We ran r²SCAN+rVV10 on LiAuI2 (space group F222) and found that its energy of formation is -0.67 eV/atom.

We ran r²SCAN on ThMgNi4 (space group F-43m) and found that its energy of formation is -0.35 eV/atom.

We ran r²SCAN on KNa2B3O6 (space group P21/c) and found that its energy of formation is -2.43 eV/atom.

When NbMoAlC (space group P-6m2) is calculated with GGA-PBEsol, the energy of formation is -0.41 eV/atom.

When LiIr3 (space group P63/mmc) is calculated with r²SCAN, the energy of formation is 0.03 eV/atom.

When CaMoO3 (space group Imma) is calculated with r²SCAN, the energy of formation is -2.59 eV/atom. Experiment gives CaMoO3 (Pnma) a formation enthalpy of -299.4 kcal/mol (298 K).

When Ge3Si (space group P-4m2) is calculated with r²SCAN, the energy of formation is 0.01 eV/atom.

When Li3CrTcO5 (space group P1) is calculated with r²SCAN+rVV10, the energy of formation is -2.17 eV/atom.

When AlNbMoO7 (space group R3) is calculated with r²SCAN, the energy of formation is -2.65 eV/atom.

We ran HSE06+D3 on UTeO6 (space group P21/c) and found that its energy of formation is -1.92 eV/atom.

When Co2Mn3TiO8 (space group C2/m) is calculated with r²SCAN, the energy of formation is -2.06 eV/atom.

When Ba2ZnI4F2 (space group P-4m2) is calculated with r²SCAN, the energy of formation is -2.35 eV/atom.

We ran GGA-PBEsol on GaInP2 (space group P-4m2) and found that its energy of formation is -0.28 eV/atom.

When Na3LuCl6 (space group P21/c) is calculated with HSE, the energy of formation is -2.15 eV/atom.

When KNiAs (space group P4/nmm) is calculated with r²SCAN, the energy of formation is -0.38 eV/atom.

We ran r²SCAN+U+rVV10 on Cu3TiCl6 (space group P31m) and found that its energy of formation is -1.05 eV/atom.

When silicon carbide (space group P-3m1) is calculated with GGA-PBE, the energy of formation is -0.09 eV/atom. In experiments on SiC (cubic, beta, F-43m), the formation enthalpy is -65.3 kJ/mol (298.15 K).

When Hf3Ti5Ga2Al2 (space group P-3m1) is calculated with r²SCAN, the energy of formation is -0.40 eV/atom.

When Sb2AsS2 (space group C2/m) is calculated with r²SCAN+D4, the energy of formation is -0.22 eV/atom.

When Ca3(BO3)As (space group R-3c) is calculated with r²SCAN, the energy of formation is -2.53 eV/atom.

When lithium tellurate (space group Cmmm) is calculated with r²SCAN+rVV10, the energy of formation is -1.66 eV/atom.

We ran HSE06+D3 on InAlTe2 (space group I4/mcm) and found that its energy of formation is -0.43 eV/atom.

We ran r²SCAN on Ba2S3 (space group I41md) and found that its energy of formation is -1.94 eV/atom.

When La4AsO4I (space group Cmmm) is calculated with r²SCAN+rVV10, the energy of formation is -3.16 eV/atom.